First-principles data

- HfIr₂Ga (I4/mmm): DFT (LDA) unit-cell volume 120.4 Å³, number of atoms in the cell 8, volume per atom 15.04 Å³
- Tb4RhCd (F-43m): DFT-r2SCAN unit-cell volume 2505 Å³, number of formula units Z 16